r²SCAN gives a Ti$_3$Rh$_5$/AlN(0001) Schottky junction an interfacial energy γ of 2.30 J/m^2. r²SCAN predicts that MoNi$_{12}$Al$_3$ in #123 has a net magnetic moment μ of 0.1 μB/atom.